Calculated properties

compound, symmetry, theory, heat capacity per unit mass at constant volume and 298 K [J/g·K]
monoclinic Sn2O(C4O4)·H2O, "C2/m, #12", r2SCAN+rVV10, 0.531